{"formula": "InAlGa2As2Sb2", "sg": "Cm, no. 8", "xc": "r2SCAN", "conventional cell volume [Å³]": 435.4, "number of formula units Z": 2}
{"formula": "NaCuB2Te4", "sg": "I422", "xc": "PET-MAD-S 1.6 (machine-learned potential)", "conventional cell volume (16 atoms) [Å³]": 355.6}
{"formula": "LuAgP2 (lutetium silver phosphide)", "sg": "P4/nmm, no. 129", "xc": "MACE-MPA-0 (machine-learned potential)", "conventional cell volume (Z = 2) [Å³]": 143.5}
{"formula": "Mg2STe", "sg": "P-4m2, no. 115", "xc": "HSE06", "conventional cell volume [Å³]": 110.7, "number of atoms in the cell": 4}
{"formula": "rhenium ditelluride (ReTe2)", "sg": "Pa-3, no. 205", "xc": "PET-MAD-S 1.6 (machine-learned potential)", "conventional cell volume (Z = 4) [Å³]": 275.9}
{"formula": "HfIrCu intermetallic", "sg": "Cmcm, no. 63", "xc": "PBEsol", "conventional cell volume [Å³]": 189.6, "number of atoms in the cell": 12, "volume per atom [Å³]": 15.80}
{"formula": "Kr", "sg": "Im-3m", "xc": "PBEsol+D3(BJ)", "conventional cell volume [Å³]": 93.61, "number of atoms in the cell": 2}
{"formula": "LiInGe2O6", "sg": "Pbca, no. 61", "xc": "r2SCAN+rVV10", "conventional cell volume [Å³]": 955.2, "number of formula units Z": 8}
{"formula": "OsSb2", "sg": "Pnnm", "xc": "PBE", "conventional cell volume (Z = 2) [Å³]": 132.1}
{"formula": "Ni6Ge2Si", "sg": "P-62m, no. 189", "xc": "PBE", "conventional cell volume [Å³]": 107.2, "number of formula units Z": 1, "volume per atom [Å³]": 11.91}
{"formula": "Fr2Ga2Sb2O", "sg": "C2/m, no. 12", "xc": "r2SCAN+D3(BJ)", "conventional cell volume (Z = 2) [Å³]": 437.8}
{"formula": "Hg2GeF6", "sg": "C2/m", "xc": "r2SCAN+rVV10", "conventional cell volume [Å³]": 270.5, "number of atoms in the cell": 18, "volume per atom [Å³]": 15.03}
{"formula": "zinc-blende silicon carbide", "xc": "rSCAN", "conventional cell volume [Å³]": 82.22, "number of atoms in the cell": 8}
{"formula": "BeAg2SiS4", "sg": "I-4, no. 82", "xc": "PET-OMAD-S (machine-learned potential)", "conventional cell volume (Z = 2) [Å³]": 297.1}
{"formula": "B2 cobalt aluminide", "sg": "Pm-3m, no. 221", "xc": "LDA", "conventional cell volume [Å³]": 21.95, "number of atoms in the cell": 2}
{"formula": "Ag3O2 (silver oxide)", "sg": "R-3m, no. 166", "xc": "SevenNet-l3i5 (machine-learned potential)", "conventional cell volume (hexagonal axes, Z = 3) [Å³]": 274.0}